DFT results

According to r2SCAN+rVV10, harmonic, at constant volume, MoTeSe [No. 62] has a harmonic heat capacity at 298 K by r2SCAN of 69.6 J/(mol K).

At the r2SCAN, quasi-harmonic to first order, at constant pressure, with the electrons' part, if any level, CaRu2O6 [No. 162] shows a heat capacity at constant pressure at 300 K by r2SCAN of 171.0 J/(mol K).

At the r2SCAN+rVV10 level, In2GeTe4 [No. 121] shows an energy above hull of 114 meV/atom, a cohesive energy of 2.98 eV/atom, a states at Fermi level of 0.03 per eV per atom, an unenhanced Sommerfeld coefficient of 0.49 mJ/(mol K²), a density of 5.40 g/cm³ and a formation energy with spin-orbit coupling of -0.209 eV/atom.

At the r²SCAN level, Th2Pd [I4/mcm] shows an energy above hull of 1 meV/atom, a cohesive energy of 5.84 eV/atom, a states at Fermi level of 0.97 per eV per atom, an unenhanced Sommerfeld coefficient of 6.87 mJ/(mol K²), a density of 11.86 g/cm³ and a formation energy with spin-orbit coupling of -0.527 eV/atom.